DFT results

SrPtP (space group I41md) by DFT (r2SCAN) → formation energy -1.23 eV/atom